Simulation summary

Task: estimate the DFT (r2SCAN) result for Pt2Sn4Sr3 in C2/m.
Answer: ε′(633 nm) 2.4 and ε2 at 633 nm 26